DFT results

| Compound | Space group | Method | Anisotropic Eliashberg Tc with SOC [K] |
|---|---|---|---|
| ThTe | Pm-3m, no. 221 | anisotropic Eliashberg theory in PBEsol, with spin-orbit coupling | 0.0 |
| AuCu3-type Bi3La | - | anisotropic Eliashberg theory in PBEsol, with spin-orbit coupling | 4.9 |